Simulation summary

According to r²SCAN+rVV10, a film of Al(111) on bixbyite-structured In2O3(110) (remark: this method failed its lab check) has an ideal work of separation (W_sep) of 1.78 J/m² and a work of adhesion (capped at twice the metal surface energy) of 1.78 J/m².
At the r²SCAN+rVV10 level, Fm-3m BaSe(100) covered by Fm-3m Pt(111) (remark: this method failed a lab check: work of separation) shows a separation work of 1.40 J/m².
At the r²SCAN+rVV10 level, P21/c LaTaO4(001) covered by Fm-3m CaF2(110), fit 2 shows a separation work of 1.43 J/m², a minimum interfacial distance of 2.14 Å and an interface dipole potential step ΔV of -0.668 eV.
At the r²SCAN+rVV10 level, I-42d CuInTe2(103) covered by R-3m Y2C(0001) (remark: this method failed a lab check: work of separation) shows a separation work of 2.24 J/m².
At the r²SCAN+rVV10 level, I-42d AgAlS2(101) covered by I-42d MgSiAs2(101), fit 3 shows a separation work of 1.12 J/m², a minimum distance across the interface of 2.38 Å and an interfacial dipole shift of -1.28 eV.
According to r²SCAN+rVV10, I-42d CdSiAs2(110) on I-42d AgGaSe2(110) has a separation work of 1.23 J/m², a minimum distance across the interface of 2.34 Å and an interfacial dipole shift of -0.17 eV.
At the r²SCAN+rVV10 level, P63mc CdS(10-10) covered by Fm-3m MgS(100) shows a separation work of 0.584 J/m², a minimum interfacial distance of 2.52 Å and an interface dipole potential step ΔV of -0.891 eV.
According to r²SCAN+rVV10, P4mm PbTiO3(100) covered by P63mc CdSe(0001)A has a separation work of 0.78 J/m², a minimum interfacial distance of 2.36 Å and an interface dipole potential step ΔV of 0.46 eV.
According to r²SCAN+rVV10, Pm-3m VRh3(100) on Fm-3m Cu(100) has a separation work of 3.86 J/m², a minimum interfacial distance of 2.42 Å and a work function of VRh3 minus that of Cu of 0.440 eV.
According to r²SCAN+rVV10, Cmcm TaB(010) on P42/nmc HfO2(001) (remark: this method failed a lab check: work of separation) has a separation work of 3.03 J/m².
According to r²SCAN+rVV10, R-3m KNdS2(10-11) covered by F-43m AlP(110), fit 3 has a separation work of 0.534 J/m², a minimum interfacial distance of 2.31 Å and an interface dipole potential step ΔV of 2.04 eV.
At the r²SCAN+rVV10 level, Pbcn CaNb2O6(100) covered by Pbcn MgNb2O6(100) shows a separation work of 2.76 J/m², a minimum interfacial distance of 2.09 Å and an interface dipole potential step ΔV of 2.50 eV.